Simulation summary

Sc2ZrGa9 [P4/mmm, no. 123] | r²SCAN+SOC | density of states within about 0.4 eV of the Fermi level: 0.339 states/eV per atom
Sr2MgPd3Ge4 [P-4m2, no. 115], neutral Mg-on-Pd antisite defect (Mg_Pd) (5-fold site), periodic cell with 30 atoms | HSE06 | density of states within about 0.4 eV of the Fermi level: 0.383 states/eV per atom
V3Zn6Al2Ga [C2/m], at 4 GPa | r²SCAN+D3(BJ) | density of states within about 0.4 eV of the Fermi level: 0.313 states/eV per atom
Ag2PdAuSn2 [P4/nmm, no. 129] | r²SCAN | density of states within about 0.4 eV of the Fermi level: 0.312 states/eV per atom
Ba2Cr4As4N [Pmmm, no. 47], spin-polarized, FM | GGA-PBEsol | density of states within about 0.4 eV of the Fermi level: 0.647 states/eV per atom | spin polarisation near the Fermi level: -4.12 % | largest spin moment on one atom: 2.381 μB
Fe5Co3 [R-3m, no. 166], Cu on the Fe site (Cu_Fe) (next to 8 Fe), substitution level 1/20 | SOGGA | density of states within about 0.4 eV of the Fermi level: 0.698 states/eV per atom | spin polarisation near the Fermi level: -49.13 % | net spin moment of the cell: 71.61 μB | largest spin moment on one atom: 2.741 μB
GeTe2 [P-3m1] | HSE06 | density of states within about 0.4 eV of the Fermi level: 0.500 states/eV per atom
BaAg4Zn [P-6m2, no. 187] | GGA-PBEsol | density of states within about 0.4 eV of the Fermi level: 0.424 states/eV per atom | shear modulus (Hill average): 24.88 GPa | Young's modulus (Hill average): 66.70 GPa | elastic constant C11: 98.66 GPa | elastic constant C12: 47.95 GPa | elastic constant C13: 54.99 GPa
BaZn2Bi2 [I4/mmm] | BLYP | density of states within about 0.4 eV of the Fermi level: 0.268 states/eV per atom
MnCrPt6 [P4/mmm] | HSE12s | density of states within about 0.4 eV of the Fermi level: 0.561 states/eV per atom | spin polarisation near the Fermi level: 21.00 % | largest spin moment on one atom: 4.442 μB
Hf9BiSi5 [Cmmm, no. 65], close dopant pair | r²SCAN | density of states within about 0.4 eV of the Fermi level: 0.560 states/eV per atom | interaction energy of the pair (negative for attraction): 0.134 eV
Sc3In5 [Cmmm, no. 65] | LDA | density of states within about 0.4 eV of the Fermi level: 0.656 states/eV per atom